First-principles data

When CsRbH2I4 [I422] is calculated with DFT-LDA, the elastic Debye temperature θ$_{D}$ is 112.4 K.
We ran r2SCAN meta-GGA on SrPt$_{6}$Al$_{12}$ [R$\bar{3}$m, rhombohedral] and found that its real relative permittivity (n² − k²) at 633 nm is 8.1 and its ε$_{2}$ at 633 nm is 25.
We ran r2SCAN meta-GGA on the (10$\bar{1}$1) face of TbAl$_{2}$Si$_{2}$ [P$\bar{3}$m1, trigonal] (outermost layer Al, subsurface Si) and found that its outward displacement of the outermost Al atoms relative to the slab centre is -0.43 angstrom.
We ran HSE06 + SOC on ZrTi$_{2}$Ni$_{2}$Pd$_{2}$As$_{4}$ [Pm, monoclinic] and found that its Seebeck coefficient α without doping (third most conductive axis, T = 300 K) is 0 uV/K, its Seebeck coefficient α without doping (third most conductive axis, T = 600 K) is -1 uV/K and its Seebeck coefficient α without doping (third most conductive axis, T = 900 K) is -15 uV/K.
We ran r2SCAN meta-GGA on Y$_{4}$C$_{3}$ [I$\bar{4}$3d, cubic] (remark: without LO-TO splitting) and found that its highest Γ-point phonon frequency is 527 cm-1.
When Cd$_{3}$UO$_{6}$ [R$\bar{3}$, rhombohedral] is calculated with r2SCAN + SOC, the spin-orbit-induced spin splitting in the valence band is 0.00 meV, the valence-band spin-splitting constant is 0.00 eV Å, the magnitude of the conduction-band spin splitting is 0.00 meV and the conduction band spin splitting parameter α$_{c}$ is 0.00 eV Å.
When MnIrZn$_{2}$ [I4/mmm, tetragonal] is calculated with r2SCAN meta-GGA, the abs(m$_{spin}$) on Mn (SOC) is 3.88 μB, the abs(m$_{spin}$) on Ir (SOC) is 0.31 μB and the net spin moment with SOC is 4.19 μB per formula unit.
When Ti$_{6}$Sn$_{2}$O [P$\bar{3}$m1, trigonal] is calculated with DFT (PBEsol), the bulk modulus B$_{0}$ is 139 GPa.
We ran r2SCAN meta-GGA on LuRb3Sb2O6 [#164] and found that its Sb 5s orbital occupancy per atom is 1.3, its antimony 5s band centre (filled states only, valence band top at zero) is -6.61 eV, its Sb 5p orbital occupancy per atom is 1.8, its antimony 5p band centre (filled states only, valence band top at zero) is -3.23 eV, its O 2p orbital occupancy per atom is 5.1 and its oxygen 2p band centre (filled states only, valence band top at zero) is -2.21 eV.
When a neutral zinc self-interstitial (Zn$_{\mathrm{i}}$) in SrZn$_{4}$Ge$_{3}$ [P4/mmm, tetragonal] (32-atom supercell) is calculated with r2SCAN meta-GGA, the maximum host-atom displacement is 0.123 angstrom.
When Mn$_{3}$CdN [Pm$\bar{3}$m, cubic] (at the lattice parameters of Mn$_{3}$ZnN) is calculated with r2SCAN meta-GGA, the lowest zone-centre optic mode frequency (negative when imaginary) is 172.0 cm-1.
When Ba5InI4 [I4/m] is calculated with r2SCAN+rVV10, the real relative permittivity (n² − k²) at 633 nm is 0.74 and the ε$_{2}$ at 633 nm is 5.3.